First-principles data

At the LDA+U level, FeNaO₆Cl in P312 (remark: another spin order may be lower) shows a total magnetic moment of 2.00 μB per formula unit.

At the PBEsol+SOC level, Tl₂Fe₅Cr in I4/mmm (remark: another spin order may be lower) shows a total magnetic moment of 10.86 μB per formula unit.